First-principles data

hexagonal ErMn<sub>2</sub>(10-11) (P6<sub>3</sub>/mmc), terminated by Er over Er and 2 Mn
functional: r2SCAN meta-GGA
work function Φ: 2.72 eV

hexagonal ScOsGe(11-20) (P-62m), terminated by 2 Os over 3 Ge
functional: r2SCAN meta-GGA
work function Φ: 4.55 eV

tetragonal Sc<sub>2</sub>Pt<sub>2</sub>In(110) (P4/mbm), terminated by Sc over Pt
functional: r2SCAN meta-GGA
work function Φ: 3.38 eV

rhombohedral V<sub>2</sub>GaC(11-20) (R-3m), 4.4 Å slab
functional: BLYP
work function Φ: 3.55 eV

rhombohedral Ba<sub>2</sub>PtGa(11-20) (R3m), 6.7 Å slab
functional: MVS
work function Φ: 2.30 eV

Mg2Sc2Zr, (001) film, about 11 Å thick (on the ordered crystal's own axes)
functional: rev-vdW-DF2
work function Φ: 3.19 eV

monoclinic Hf<sub>2</sub>Ti<sub>2</sub>N<sub>3</sub>(001) (C2/m), 10.1 Å slab
functional: optB88-vdW
work function Φ: 3.12 eV

L12 NbRh<sub>3</sub>(111), 8.9 Å slab
functional: HSE12+SOC
work function Φ: 4.93 eV

orthorhombic Rh<sub>2</sub>ZrSi(210) (Pnma)
functional: r2SCAN meta-GGA
work function Φ: 4.03 eV

MgTa3N4 (P-3m1), (10-10) surface
functional: r2SCAN meta-GGA
work function Φ: 3.55 eV

rhombohedral Sr<sub>2</sub>CaAg<sub>2</sub>Al<sub>7</sub>(0001) (R-3m), terminated by Al over Sr
functional: r2SCAN meta-GGA
work function Φ: 3.28 eV

orthorhombic SrNi<sub>2</sub>Si(100) (Pmmn), 7.9 Å slab
functional: SG4
work function Φ: 3.18 eV